Calculated properties

Compound  Symmetry  Method  Result
trigonal Ag2SrBaP2  P-3m1  PET-OMAD-S (machine-learned potential)  cell volume V 142.8 Å³; number of formula units Z 1
GaAl7P8  R3m  PET-MAD-S 1.6+D3(BJ) (machine-learned potential)  cell volume V (hexagonal axes, 48 atoms) 969.2 Å³